formula, symmetry, functional, result
Hf2GaSi, P21/m, r2SCAN meta-GGA, cell volume 141.4 Å³; number of atoms in the cell 8
Cr5B, P-3m1, r2SCAN meta-GGA, cell volume 67.26 Å³; number of atoms in the cell 6; volume per atom 11.21 Å³
K2Np(PO4)2, P-3, r2SCAN meta-GGA, cell volume (Z = 1) 219.4 Å³
VZn2Ga, P4/mmm, r2SCAN meta-GGA, cell volume (Z = 1) 54.75 Å³
CoMgAl4O8, F-43m, DFT (PBEsol), cell volume (Z = 4) 530.7 Å³
HfSnSe4, Cmmm, TM, cell volume 314.8 Å³; number of atoms in the cell 12
Ir4ZnAl3, Pmmm, r2SCAN meta-GGA, cell volume 107.3 Å³; number of formula units Z 1; volume per atom 13.41 Å³
CoPd3Se, P21, r2SCAN meta-GGA, cell volume (Z = 2) 152.3 Å³
Tc2Si, I4/mmm, r2SCAN meta-GGA, cell volume 79.02 Å³; number of atoms in the cell 6
Ga2TeSe, R3m, PET-OMAD-S+D3(BJ) (machine-learned potential), cell volume (hexagonal axes) 304.6 Å³; number of formula units Z 3
Sm5Ni3C, P21/m, r2SCAN meta-GGA, cell volume 397.8 Å³; number of formula units Z 2
AuAl, P213, EAM (force field), cell volume (Z = 4) 139.9 Å³
Pr2Ni2In, P4/mbm, r2SCAN meta-GGA, cell volume 220.0 Å³; number of formula units Z 2
Ca2TiGeO6, I4/m, HSE06 hybrid DFT, cell volume (20 atoms) 214.8 Å³; volume per atom 10.74 Å³
TaWCo4, P-3m1, HSE06 hybrid DFT, cell volume (Z = 2) 143.4 Å³
SrMg6In4, P-6m2, r2SCAN meta-GGA, cell volume (Z = 1) 278.9 Å³
La3Zn11, Immm, DFT (PBE), cell volume (Z = 2) 553.8 Å³; volume per atom 19.78 Å³
In(NO3)3·5H2O, C2/c, r2SCAN+rVV10, cell volume (112 atoms) 1037 Å³
SrRuCdH6, R3m, AM05, "cell volume (hexagonal axes, 27 atoms) 297.1 Å³"
ScInN2, P4/nmm, HSE06 hybrid DFT, cell volume 95.29 Å³; number of formula units Z 2
Pb8Zr7TiO24, Pm-3m, r2SCANh, cell volume 560.8 Å³; number of formula units Z 1
UNi2B2, I4/mmm, r2SCAN meta-GGA, cell volume 119.7 Å³; number of formula units Z 2
Ca2Ni6Cu, R-3m, DFT (PBE), cell volume (hexagonal axes) 783.5 Å³; number of formula units Z 6
TlLa2IO8, C2/m, r2SCAN meta-GGA, cell volume (Z = 2) 365.0 Å³
Sc6CoNiIn4, I4/mmm, MACE-MPA-0 (machine-learned potential), cell volume 484.8 Å³; number of atoms in the cell 24
PtSn4-type IrSn4, -, PET-MAD-S 1.6 (machine-learned potential), cell volume (20 atoms) 464.2 Å³
H30Si14C6O25, R-3, r2SCAN meta-GGA, "cell volume (hexagonal axes, Z = 3) 3467 Å³"
α-PbO2-type GeO2, -, r2SCAN+D3(BJ), cell volume 108.8 Å³; number of formula units Z 4
Mg3PdGa2Al3, P-62m, r2SCAN-L, cell volume 158.4 Å³; number of atoms in the cell 9
Cd2SeTe, P-4m2, MACE-MPA-0 (machine-learned potential), cell volume 133.4 Å³; number of formula units Z 1
Ca5Ga2Sb, I4/mcm, r2SCAN meta-GGA, cell volume (Z = 4) 937.6 Å³
HfNbS4, P2/m, PBE+D3(BJ), cell volume 118.1 Å³; number of atoms in the cell 6; volume per atom 19.68 Å³